Simulation summary

VRu3 [P63/mmc, No. 194] by DFT-r2SCAN → total magnetic moment per formula unit 0.31 μB
Co10CuPd [P-6m2] by TM (remark: another spin order may be lower) → total magnetic moment per formula unit 17.01 μB
ZrMoO4 [I41/amd, No. 141] by DFT-r2SCAN → total magnetic moment per formula unit 2.00 μB
perovskite terbium manganite by HSE06+D3 (remark: in its own antiferromagnetic order; 4f moments left out) → total magnetic moment per formula unit 0.00 μB
CsFeWCl7 [P42/mmc, No. 131] by r2SCAN+rVV10 → total magnetic moment per formula unit 0.00 μB
Hf2SnV2Te10 [P-3m1, No. 164] by DFT-PBEsol (remark: another spin order may be lower) → total magnetic moment per formula unit 2.71 μB
Y2MnZn4Ga3 [P-4m2, No. 115] by DFT-PBEsol (remark: another spin order may be lower) → total magnetic moment per formula unit 3.55 μB
TiWRe [I4mm] by r2SCAN+rVV10 → total magnetic moment per formula unit 0.00 μB
AgCuSF6 [P1, No. 1] by r2SCAN+rVV10 → total magnetic moment per formula unit 0.00 μB
Sc2Ni9Ga [P4/mmm, No. 123] by DFT-HSE06 (remark: another spin order may be lower) → total magnetic moment per formula unit 2.96 μB
Ba2Zn2Si [C2/m, No. 12] by DFT-r2SCAN → total magnetic moment per formula unit 0.17 μB
Li3LaN2 [P-3m1, No. 164] by DFT-r2SCAN → total magnetic moment per formula unit 0.00 μB